{"compound": "rubidium chloride", "space_group": "R-3m", "method": "DFT (PBEsol)", "conventional cell volume (hexagonal axes) [Å³]": 176.3, "number of atoms in the cell": 6, "volume per atom [Å³]": 29.38}